Computed values

NaH<sub>2</sub>N (Pmmn, No. 59)
functional: PBEsol
orientationally averaged electronic relative permittivity ε<sub>r</sub>,∞: 3.007
n<sub>avg</sub> (long-wavelength limit, mean over directions): 1.734

Sr4Rh2ZrO9 (P321)
functional: r²SCAN
atomic volume: 14 Å3/atom

AlSiAsS (P3m1), at 600 K
functional: r2SCAN+rVV10
lattice thermal conductivity κ<sub>L</sub> of an individual 100 nm crystallite along the a axis: 11 W/m-K
single-grain lattice thermal conductivity κ<sub>l</sub> (b axis, 100 nm grain): 11 W/m-K
lattice thermal conductivity along the c axis within a single 100 nm grain: 0.70 W/m-K

Al<sub>8</sub>Ag (P-3m1, No. 164), spin-orbit: if heavy
functional: r2SCAN with the coupling to phonons
linear specific heat coefficient γ<sub>el</sub> (r2SCAN, incl. any SOC correction): 8.24 mJ/(mol K²)

FeMnYGe<sub>2</sub> (I-4m2, No. 119), +1.5% biaxial strain in the (001) plane
functional: HISS
computed VBM–CBM gap: 0.0 eV

Al(SO4)F (C2/c), electrons
functional: r2SCAN + spin-orbit coupling
Seebeck coefficient α for a doping density of 1e+18/cm³ at 300 K: -412 μV K⁻¹
Seebeck coefficient α for a doping density of 1e+19/cm³ at 300 K: -221 μV K⁻¹
Seebeck coefficient α for a doping density of 1e+20/cm³ at 300 K: -73 μV K⁻¹

PtFeBa<sub>2</sub>O<sub>6</sub> (Fm-3m, No. 225)
functional: r2SCAN+U
remark: metallic, and in good metals electrons carry most of the heat
Pugh's ductility index (B/G): 1.93
speed of sound (longitudinal): 5.90 km/s
transverse elastic wave velocity v<sub>t</sub>: 3.27 km/s
average sound velocity: 3.64 km/s
Debye temp.: 460 K
glass limit of κ<sub>lat</sub>: 1.2 W/m-K

Ag3TaTe2Se2 (Cmm2)
functional: r2SCAN + spin-orbit coupling
r2SCAN E<sub>g</sub> w/ SOC: 1.40 eV

YB<sub>2</sub>C<sub>2</sub> (P4/mbm, No. 127), valence-band holes
functional: HSE06 + spin-orbit coupling
Seebeck coefficient α for a doping density of 1e+18/cm³ at 300 K: -4 μV K⁻¹
Seebeck coefficient α for a doping density of 1e+19/cm³ at 300 K: -4 μV K⁻¹
Seebeck coefficient α for a doping density of 1e+20/cm³ at 300 K: -5 μV K⁻¹
Seebeck coefficient α for a doping density of 1e+21/cm³ at 300 K: -5 μV K⁻¹

Ba4NpZr3O12 (Im-3m)
functional: r2SCAN+U
computed VBM–CBM gap: 2.3 eV

Al<sub>3</sub>Cu<sub>2</sub>Y (P6/mmm, No. 191)
functional: AM05
D(E) averaged from about 0.2 eV below to about 0.2 eV above E<sub>F</sub>: 0.257 states/eV per atom

RhPS (P2<sub>1</sub>3, No. 198)
functional: r2SCAN+rVV10
ΔE<sub>f</sub>: -0.9 eV per atom

SnMgCu<sub>2</sub>Te<sub>4</sub> (I-4, No. 82), zinc-on-copper substitution, site 2a at 0 0 0, in the growth that favours it most
functional: r2SCAN+rVV10 with HSE06 band edges
E<sub>f</sub>(q = +1, E<sub>F</sub> = E<sub>VBM</sub>): -0.06 eV
E<sub>f</sub>(q = 0, E<sub>F</sub> = E<sub>VBM</sub>): 0.63 eV

HfK<sub>2</sub>TeO<sub>6</sub> (R3, No. 146), no spin
functional: r²SCAN
theoretical density: 5.09 g/cm³
E<sub>coh</sub>: 4.97 eV per atom

AuMg<sub>2</sub> (P-62m, No. 189)
functional: r²SCAN
electronic density of states at the Fermi level N(E<sub>F</sub>): 0.27 per eV per atom

(11-20)-oriented NiPd<sub>2</sub>Co surface (R3m, No. 160), 6.6 Å film
functional: r²SCAN
work function Φ: 4.5 eV